HSE06 gives Li2CdGeO4 (Pmn21) a net magnetic moment of 0.00 μB per formula unit.
r²SCAN gives MnNiP2 (Pmc21) a net magnetic moment of 0.00 μB per formula unit.
r²SCAN gives Ag2GeTe3 (Cc) a net magnetic moment of 0.00 μB per formula unit.
GGA-PBEsol predicts that Mn2CuAuIn8 (P422) (remark: not the ground state) has a net magnetic moment of 6.18 μB per formula unit.
r2SCAN+rVV10 gives NaBiS2 (R-3m) a net magnetic moment of 0.00 μB per formula unit.
HSE06 gives YAgZnAs2 (P3m1) a net magnetic moment of 0.00 μB per formula unit.
r²SCAN predicts that CrFeCoNi (Pmm2) (remark: doubtful; another spin order may be lower) has a net magnetic moment of 2.58 μB per formula unit.
r2SCAN+rVV10 gives LiTl2USe4 (P2/m) a net magnetic moment of 0.00 μB per formula unit.